r2SCAN+rVV10 predicts that I4/mmm TiAl3(001)/C2221 BaNb2O6(021) has a shortest interatomic distance across the interface of 1.87 angstrom and a dipole-induced potential shift at the interface of 1.19 eV. r2SCAN+rVV10 predicts that Pm-3m BaMoO3(100) on Fm-3m NaCl(100) has a shortest interatomic distance across the interface of 2.53 angstrom and a dipole-induced potential shift at the interface of -0.0239 eV. r2SCAN+rVV10 predicts that I4/mmm Mn2Au(001)/F-43m CdTe(100) has a shortest interatomic distance across the interface of 2.67 angstrom and a dipole-induced potential shift at the interface of -1.38 eV. r2SCAN+rVV10 gives Pm-3m HoTl(110)/I41/amd TiO2(101) a shortest interatomic distance across the interface of 2.07 angstrom and a dipole-induced potential shift at the interface of -1.22 eV. r2SCAN+rVV10 gives P-3m1 Ti2O(01-11) on I-42d CuGaTe2(103) a shortest interatomic distance across the interface of 2.51 angstrom and a dipole-induced potential shift at the interface of -0.806 eV. r2SCAN+rVV10 predicts that Cmc21 Zn2PN3(100)/P41212 SiO2(101) has a shortest interatomic distance across the interface of 1.83 angstrom. r2SCAN+rVV10 gives Im-3m Li(110) on Fm-3m HfB12(111), fit 4 a shortest interatomic distance across the interface of 2.23 angstrom. r2SCAN+rVV10 predicts that Pm-3n Nb3Sn(100)/Fm-3m KF(100) has a shortest interatomic distance across the interface of 2.17 angstrom and a dipole-induced potential shift at the interface of 2.49 eV. r2SCAN+rVV10 predicts that P63/mmc V2AlC(0001) on P3121 GeO2(10-11) has a shortest interatomic distance across the interface of 1.92 angstrom and a dipole-induced potential shift at the interface of 0.66 eV. r2SCAN+rVV10 predicts that I4/mmm Sr4P2O(001)/P41212 SiO2(001) has a shortest interatomic distance across the interface of 2.17 angstrom. r2SCAN+rVV10 gives Fm-3m CoSi2(110)/Pnma CaMnO3(001) a shortest interatomic distance across the interface of 1.74 angstrom and a dipole-induced potential shift at the interface of -0.14 eV. r2SCAN+rVV10 gives P6/mmm NbAu2(11-20)/I4/mmm Ba2ZrO4(001) a shortest interatomic distance across the interface of 1.91 angstrom and a dipole-induced potential shift at the interface of 4.10 eV. r2SCAN+rVV10 predicts that I4mm Pb2ZrTiO6(100) [perovskite (110)] on R3m BaTiO3(11-20) has a shortest interatomic distance across the interface of 1.97 angstrom. r2SCAN+rVV10 predicts that P42/mnm CoGa3(001)/F-43m CdS(110) has a shortest interatomic distance across the interface of 2.22 angstrom and a dipole-induced potential shift at the interface of 0.21 eV. r2SCAN+rVV10 gives R-3m Bi3Se4(0001)/I-42d AgGaTe2(101) a shortest interatomic distance across the interface of 2.82 angstrom and a dipole-induced potential shift at the interface of -0.09 eV. r2SCAN+rVV10 predicts that Fm-3m Pt(100)/I4/mmm BaO2(110), fit 3 has a shortest interatomic distance across the interface of 2.10 angstrom and a dipole-induced potential shift at the interface of 4.12 eV.